r2SCAN+rVV10 gives BaAu2SnSe4 in I222 a vibrational entropy (50 K) of 84.0 J/(mol K), a vibrational entropy (100 K) of 172.8 J/(mol K), a vibrational entropy (200 K) of 292.0 J/(mol K), a vibrational entropy (298 K) of 368.0 J/(mol K), a vibrational entropy (600 K) of 504.8 J/(mol K) and a vibrational entropy (1000 K) of 606.4 J/(mol K). r2SCAN+U predicts that Mn2 O7 Tl2 in Fd-3m, #227 has a vibrational entropy (50 K) of 23 J/(mol K), a vibrational entropy (100 K) of 64 J/(mol K), a vibrational entropy (200 K) of 150 J/(mol K), a vibrational entropy (298 K) of 226 J/(mol K), a vibrational entropy (600 K) of 392 J/(mol K) and a vibrational entropy (1000 K) of 525 J/(mol K). r2SCAN meta-GGA predicts that Cu3Au-type Mn3Rh has a vibrational entropy (50 K) of 7.6 J/(mol K), a vibrational entropy (100 K) of 34.8 J/(mol K), a vibrational entropy (200 K) of 86.4 J/(mol K), a vibrational entropy (298 K) of 122.4 J/(mol K), a vibrational entropy (600 K) of 189.6 J/(mol K) and a vibrational entropy (1000 K) of 240.4 J/(mol K). r2SCAN+rVV10 predicts that KBaPS4 in Pnma has a vibrational entropy (50 K) of 37.1 J/(mol K), a vibrational entropy (100 K) of 93.1 J/(mol K), a vibrational entropy (200 K) of 177.1 J/(mol K), a vibrational entropy (298 K) of 235.9 J/(mol K), a vibrational entropy (600 K) of 350.0 J/(mol K) and a vibrational entropy (1000 K) of 436.8 J/(mol K). r2SCAN+rVV10 predicts that La3Se4 in I-43d has a vibrational entropy (50 K) of 42.7 J/(mol K), a vibrational entropy (100 K) of 120.4 J/(mol K), a vibrational entropy (200 K) of 226.8 J/(mol K), a vibrational entropy (298 K) of 293.3 J/(mol K), a vibrational entropy (600 K) of 413.7 J/(mol K) and a vibrational entropy (1000 K) of 502.6 J/(mol K). r2SCAN meta-GGA predicts that Na2 O12 Sr1 V4 in P4/nbm, #125 has a vibrational entropy (50 K) of 32 J/(mol K), a vibrational entropy (100 K) of 116 J/(mol K), a vibrational entropy (200 K) of 279 J/(mol K), a vibrational entropy (298 K) of 408 J/(mol K), a vibrational entropy (600 K) of 684 J/(mol K) and a vibrational entropy (1000 K) of 912 J/(mol K).